First-principles data

1. Hf4BC3 (Pm-3m), neutral Hf vacancy defect (next to 6 C), 32-atom host supercell: rSCAN average DOS within approximately ±0.4 eV of the Fermi level 0.346 states/eV per atom
2. La6SnAs2Te3 (C2/m): r2SCAN+rVV10 (remark: metallic, and in good metals electrons carry most of the heat) bulk modulus divided by modulus of rigidity 1.79, longitudinal wave velocity 4.12 km/s, transverse elastic wave velocity vt 2.33 km/s, average elastic wave velocity vm 2.59 km/s, TD 241 K, κL,min 0.48 W/mK
3. diamond cubic Si (Fd-3m), complex formed by substitutional Au and an O interstitial: HSE06 hybrid DFT complex binding energy (Fermi level at the valence band maximum, positive = bound) 0.63 eV, complex binding energy (Fermi level in the middle of the gap, positive = bound) 0.54 eV, complex binding energy (Fermi level at the conduction band minimum, positive = bound) 0.51 eV, complex binding energy (neutral pair from neutral constituents, positive = bound) 0.54 eV
4. Ca2Hf5O12 (P-1): HSE06 hybrid DFT V/N 12.5 A^3/atom